Computed values

According to PBEsol, NiO (Pm-3m) (remark: not the ground state; doubtful: the cell isn't fully relaxed) has a unit-cell volume of 16.41 Å³, a number of atoms in the cell of 2 and a volume per atom of 8.206 Å³.

At the PBE level, UGeSe (P4/nmm) shows a unit-cell volume (Z = 2) of 130.7 Å³ and a volume per atom of 21.79 Å³.